DFT results

HISS predicts that MgZn$_{3}$SeTe$_{2}$S in Pm has a unit cell volume (8 atoms) of 205.5 Å³.
DFT-PBEsol gives In$_{2}$Sb$_{4}$O$_{8}$BrCl in I4/mmm a conventional cell volume of 484.6 Å³ and a number of formula units Z of 2.
DFT (r2SCAN) gives HfTiIr$_{2}$ in Cmcm a unit cell volume of 260.3 Å³ and a number of formula units Z of 4.
r2SCAN+rVV10 gives NaSi$_{2}$N$_{3}$ in Cmc2$_{1}$ a volume of the conventional unit cell (24 atoms) of 251.8 Å³.
DFT (r2SCAN) gives SrNb$_{2}$O$_{5}$ in P2/m a cell volume of 844.8 Å³ and a number of formula units Z of 8.
PET-OMat-S (machine-learned potential) gives Ga$_{8}$P$_{2}$As$_{4}$BiSb in I$\bar{4}$2m a cell volume (Z = 2) of 796.0 Å³ and a volume per atom of 24.88 Å³.
DFT (r2SCAN) gives YZrTe in P4/nmm a unit-cell volume (Z = 2) of 150.2 Å³ and a volume per atom of 25.04 Å³.
DFT-PBE gives In3AlN3As in Pm a cell volume V (Z = 1) of 139.4 Å³.
r2SCAN+rVV10 gives NbV4Ni in F-43m a cell volume of 332.4 Å³ and a number of formula units Z of 4.
DFT-PBE gives CaAg$_{4}$Bi$_{2}$ in R$\bar{3}$m a unit cell volume (hexagonal axes) of 500.4 Å³ and a number of formula units Z of 3.
PET-MAD-S 1.6 (machine-learned potential) predicts that GaAlSbAs in R3m has a conventional cell volume (hexagonal axes) of 310.1 Å³ and a number of formula units Z of 3.
DFT-PBEsol gives In$_{4}$Sb$_{3}$P in P$\bar{4}$3m a unit cell volume of 257.2 Å³ and a number of formula units Z of 1.